Calculated properties

formula	symmetry	case	method	ratio of upper to lower edge frequency of the lowest phonon band gap (PBEsol, 1 if no gap)	phonon zero-point energy (ZPE) with the PBEsol functional [meV per atom]	S_vib (298 K, PBEsol) [J/(mol K)]	phonon band centre of the Bi sublattice (DFT-PBEsol) [1/cm]	Bi-sublattice mean force constant with the PBEsol functional [N/m]	PBEsol rms displacement of Bi along one axis at 0 K [Å]
rhombohedral AlBiO3	R3c	element: Bi	PBEsol, harmonic	1.09	64.9	102.0	98	176	0.0316